Computed values

TiMoN2 [Pmmn, No. 59] by DFT (r2SCAN) => B0 331 GPa
Sn4Si9C [Cm, No. 8] by DFT (r2SCAN) => density ρ 4.035 g cm⁻³, mean nearest-neighbour (NN) spacing 2.304 Å, a-axis length 17.01 Å, lattice constant b 3.916 Å, unit-cell parameter c 9.813 Å, interaxial angle β in the conventional cell 111.4 °
Pt12Si5 [I4/m, No. 87], Pt(4f) photoemission peak, reference: platinum, in space group 225 by DFT (r2SCAN) => binding energy below the Fermi energy 71.83 eV, ΔBE 0.76 eV, ΔBE (initial-state contribution) 0.16 eV, core-hole screening contribution to the binding energy shift 0.60 eV
Ca2Pd4AgGa3 [P-4m2, No. 115] by DFT (r2SCAN) => average net Bader charge per Ca atom 1.44 e, average net Bader charge per Pd atom -0.81 e, average net Bader charge per Ag atom -0.23 e, average net Bader charge per Ga atom 0.20 e
La4PTe3 [Cmmm, No. 65] by r2SCAN+rVV10 => principal component of the electric field gradient at the phosphorus site 0.33 ×10²¹ V/m², EFG asymmetry (P) 0.07
Na5BaCl7 [Cmcm, No. 63] by r2SCAN+rVV10 => avg. Bader vol. (Na) 9.1 Å³, avg. Bader vol. (Ba) 25.8 Å³, avg. Bader vol. (Cl) 33.9 Å³
AgAlSiS4 [C2] by rSCAN (remark: doubtful: it includes the strain energy of another functional's geometry) => formation energy -0.80 eV/atom
SiPI [Pca21, No. 29] by r2SCAN+rVV10 => avg. Bader vol. (Si) 9.4 Å³, avg. Bader vol. (P) 29.7 Å³, avg. Bader vol. (I) 46.3 Å³
delta-CsSnI3 by r2SCAN, corrected for spin-orbit coupling => formation energy -1.05 eV/atom
Ga2SiSe [I-42d, No. 122], (101)-oriented surface, terminated by a half-occupied layer of Ga over Se, from the bulk band edges by hybrid DFT (HSE06) => CBM depth below vacuum 3.38 eV
BaCu6As2 [P4/mmm, No. 123] by DFT (r2SCAN) => bare Drude plasma energy 4.45 eV, unscreened plasma energy (minimum over polarisation directions) 3.63 eV, lowest plasmon frequency 12.76 eV, opaque-surface solar absorptance α_sol 48 %, T_vis of a 10 nm film 35 %, hyperbolic spectral bandwidth Δ(ħω) 0.00 eV
Y4SiI5 [C2/m, No. 12] by r2SCAN+rVV10 => nearest-neighbour Y–Si distance 2.69 Å, nearest-neighbour Y–I distance 3.08 Å